Task: estimate the r²SCAN+rVV10 result for BiHgSb (P2<sub>1</sub>/m, monoclinic).
Answer: energy above hull 109 meV/atom, cohesive energy 1.93 eV/atom, states at Fermi level 0.19 per eV per atom, unenhanced Sommerfeld coefficient 1.35 mJ/(mol K²), density 8.71 g/cm³ and formation energy with spin-orbit coupling 0.126 eV/atom

Q: What does r2SCAN give for Pd<sub>4</sub>La<sub>2</sub>CaAs<sub>4</sub> (Pmmm, orthorhombic)?
A: The energy above hull is 18 meV/atom, the cohesive energy is 4.56 eV/atom, the states at Fermi level is 0.22 per eV per atom, the unenhanced Sommerfeld coefficient is 5.7 mJ/(mol K²) and the density is 7.58 g/cm³.

Q: What does r²SCAN+rVV10 give for MnBa<sub>2</sub>S<sub>3</sub> (Pnma, orthorhombic)?
A: The isochoric heat capacity (50 K) is 48.0 J/(mol K), the isochoric heat capacity (100 K) is 97.2 J/(mol K), the isochoric heat capacity (200 K) is 131.4 J/(mol K), the isochoric heat capacity (298 K) is 141.0 J/(mol K), the isochoric heat capacity (600 K) is 147.6 J/(mol K) and the isochoric heat capacity (1000 K) is 148.8 J/(mol K).

Task: estimate the r2SCAN result for potassium ozonide (KO<sub>3</sub>) (I4/mcm, tetragonal).
Answer: isochoric heat capacity (50 K) 30.8 J/(mol K), isochoric heat capacity (100 K) 56.8 J/(mol K), isochoric heat capacity (200 K) 72.0 J/(mol K), isochoric heat capacity (298 K) 79.6 J/(mol K), isochoric heat capacity (600 K) 91.6 J/(mol K) and isochoric heat capacity (1000 K) 96.4 J/(mol K)

Task: estimate the PBEsol+DMFT result for NbS (P-6m2) (-2% biaxial strain in the (10-10) plane).
Answer: electronic heat capacity coefficient γ 3.518 mJ/(mol K²)

Task: estimate the r2SCAN result for Ni<sub>21</sub>Fe<sub>2</sub>B<sub>6</sub> (Fm-3m, cubic).
Answer: energy above hull 8 meV/atom, cohesive energy 5.19 eV/atom, states at Fermi level 0.71 per eV per atom, unenhanced Sommerfeld coefficient 48.4 mJ/(mol K²) and density 8.43 g/cm³

Q: What does r2SCAN give for SnSi<sub>3</sub>O<sub>8</sub> (Cmmm, orthorhombic)?
A: The lowest optical phonon at the zone centre (negative if imaginary) is 191.4 cm⁻¹, the mean linear thermal expansion coefficient at 300 K is 4.734 10⁻⁶/K, the mean Grüneisen parameter at 300 K is 1.347, the heat capacity at constant pressure at 300 K is 184.7 J/(mol K) and the entropy at 298.15 K is 127.2 J/(mol K).

Q: What does r2SCAN give for Lu<sub>7</sub>GdO<sub>12</sub> (I2<sub>1</sub>2<sub>1</sub>2<sub>1</sub>, orthorhombic)?
A: The isochoric heat capacity (50 K) is 76 J/(mol K), the isochoric heat capacity (100 K) is 182 J/(mol K), the isochoric heat capacity (200 K) is 330 J/(mol K), the isochoric heat capacity (298 K) is 404 J/(mol K), the isochoric heat capacity (600 K) is 472 J/(mol K) and the isochoric heat capacity (1000 K) is 488 J/(mol K).

Q: What does r2SCAN give for AmLi<sub>3</sub>As<sub>2</sub> (P-3m1, trigonal)?
A: The energy above hull is 0.0 meV/atom, the cohesive energy is 3.13 eV/atom, the states at Fermi level is 0.52 per eV per atom, the unenhanced Sommerfeld coefficient is 7.32 mJ/(mol K²), the density is 6.29 g/cm³ and the formation energy with spin-orbit coupling is -1.027 eV/atom.

Q: What does r2SCAN give for W<sub>3</sub>V<sub>4</sub>Ti (P4/mmm, tetragonal)?
A: The energy above hull is 29 meV/atom, the cohesive energy is 5.95 eV/atom, the states at Fermi level is 1.00 per eV per atom, the unenhanced Sommerfeld coefficient is 18.80 mJ/(mol K²), the density is 11.41 g/cm³ and the formation energy with spin-orbit coupling is -0.029 eV/atom.

Task: estimate the PBEsol+DMFT result for GaFeRuCr (F-43m, cubic).
Answer: electronic heat capacity coefficient γ 26.132 mJ/(mol K²)

Task: estimate the r2SCAN result for Fe6Rh5Pt (P2/m).
Answer: energy above hull 31 meV/atom, cohesive energy 5.29 eV/atom, states at Fermi level 0.72 per eV per atom, unenhanced Sommerfeld coefficient 20.5 mJ/(mol K²), density 10.68 g/cm³ and formation energy with spin-orbit coupling -0.217 eV/atom

Q: What does r2SCAN give for CrSbS<sub>2</sub> (P2<sub>1</sub>/m, monoclinic)?
A: The energy above hull is 43 meV/atom, the cohesive energy is 3.67 eV/atom, the states at Fermi level is 0.13 per eV per atom, the unenhanced Sommerfeld coefficient is 1.20 mJ/(mol K²), the density is 4.68 g/cm³ and the formation energy with spin-orbit coupling is -0.678 eV/atom.

Q: What does PBEsol+DMFT give for MnLa<sub>3</sub>Mg (Pm-3m, cubic)?
A: The electronic heat capacity coefficient γ is 16.500 mJ/(mol K²).

Task: estimate the r2SCAN result for TiGeO<sub>4</sub> (I-4m2, tetragonal).
Answer: mean linear thermal expansion coefficient at 300 K 3.137 10⁻⁶/K, mean Grüneisen parameter at 300 K 0.717, heat capacity at constant pressure at 300 K 105.84 J/(mol K) and entropy at 298.15 K 88.62 J/(mol K)

Task: estimate the r2SCAN result for GaCo (C2/m, monoclinic).
Answer: energy above hull 53 meV/atom, cohesive energy 3.92 eV/atom, states at Fermi level 0.38 per eV per atom, unenhanced Sommerfeld coefficient 1.78 mJ/(mol K²) and density 8.94 g/cm³